CuMn5Sb3 (P4/nmm) was studied in r2SCAN (remark: the magnetic order is undecided), where its net moment per formula unit equals 0.00 μB.

Within PBEsol+U, perovskite NiKF3 (Pm-3m) is found to have a net moment per formula unit of 0.00 μB.

PdS2Cl6 (P-1) was studied in r²SCAN+rVV10, where its net moment per formula unit equals 0.00 μB.

Within r2SCAN, Ta4C2N (R-3m) is found to have a net moment per formula unit of 0.00 μB.

Within revTPSS, PtSnVS6 (P3m1) (remark: another spin order may be lower) is found to have a net moment per formula unit of 1.06 μB.

Within r²SCAN+rVV10, Ag3K2Br8 (C2/m) is found to have a net moment per formula unit of 0.00 μB.

V2SiO4 (Pmma) was studied in r²SCAN+U, where its net moment per formula unit equals 0.00 μB.

Within r2SCAN, Au3CsO4 (C2/m) is found to have a net moment per formula unit of 0.00 μB.

Within r2SCAN, Zr2Cd4O (R-3m) is found to have a net moment per formula unit of 0.49 μB.

Within r2SCAN, Zr7B3 (P-6m2) is found to have a net moment per formula unit of 0.00 μB.

Within r2SCAN, NaCuNb2O6 (C2/m) is found to have a net moment per formula unit of 0.00 μB.

DyHS (P-6m2) was studied in r²SCAN+rVV10 (remark: 4f moments left out), where its net moment per formula unit equals 0.00 μB.

Within PBEsol, MoCeBa2S6 (P4/mmm) (remark: doubtful; another spin order may be lower) is found to have a net moment per formula unit of 1.41 μB.

BeWB (P63/mmc) was studied in PBEsol, where its net moment per formula unit equals 0.00 μB.

Within PBEsol, YB6 (Pm-3m) is found to have a net moment per formula unit of 0.00 μB.

AgCs2F4 (Cmce) was studied in r²SCAN+D4, where its net moment per formula unit equals 1.00 μB.

PbSiO3 (P2/c) was studied in r2SCAN, where its net moment per formula unit equals 0.00 μB.

Rb2MgHgBr6 (C2/m) was studied in r²SCAN+rVV10, where its net moment per formula unit equals 0.00 μB.

Within r²SCAN+rVV10, GaKBr4 (I41/a) is found to have a net moment per formula unit of 0.00 μB.

ZrHf2ScC4 (R-3m) was studied in r2SCAN, where its net moment per formula unit equals 0.00 μB.

Within r²SCAN+rVV10, SnSr (Cmcm) is found to have a net moment per formula unit of 0.00 μB.

Within HSE06, BaSm2W4O16 (C2/c) (remark: 4f moments left out) is found to have a net moment per formula unit of 0.00 μB.

Within HSEsol, HfLuRbO4 (P2/m) is found to have a net moment per formula unit of 0.00 μB.

MnNbP2 (Pnma) was studied in r2SCAN, where its net moment per formula unit equals 0.00 μB.

FeNi (C2) was studied in PBEsol (remark: another spin order may be lower), where its net moment per formula unit equals 3.19 μB.

Ge7Sb2Se10 (Cm) was studied in rev-vdW-DF2, where its net moment per formula unit equals 0.00 μB.

Within r2SCAN, fresnoite-type V3K2O8 (remark: the magnetic order is undecided) is found to have a net moment per formula unit of 1.00 μB.

IrHf2Te2 (R-3m) was studied in r²SCAN+rVV10, where its net moment per formula unit equals 0.00 μB.

Within r2SCAN, Ga4Mg8Sr (I4/mmm) is found to have a net moment per formula unit of 0.00 μB.

RhSb3 (Im-3) was studied in r2SCAN, where its net moment per formula unit equals 0.00 μB.

TiNdGe (P4/nmm) was studied in HSE06, where its net moment per formula unit equals 5.30 μB.

Within LDA, MnTe2 (P-3m1) is found to have a net moment per formula unit of 3.02 μB.